Compound  Space group  Case  Theory  Average isomer shift relative to Ir metal [mm/s]
V2WIr5  Pbam  193Ir Mössbauer spectrum  r2SCAN  0.85
FeIr3Al4  I4/mmm  193Ir Mössbauer spectrum  r2SCAN  -0.15